Simulation summary

Compound & Symmetry & Functional & Result \\
\hline
KBr(100) on top of FeSi(100) & - & r2SCAN+rVV10 with HSE06 band edges & valence offset (film less substrate) -2.89 eV; conduction offset (film less substrate) 1.17 eV \\
In$_{2}$SeS$_{2}$ & #164 & GW (G0W0 from r2SCAN) & theoretical least direct gap 1.68 eV; quasiparticle weight at valence top 0.74; quasiparticle weight at conduction bottom 0.79; theoretical band gap with spin-orbit coupling 1.23 eV; theoretical least direct gap with spin-orbit coupling 1.66 eV \\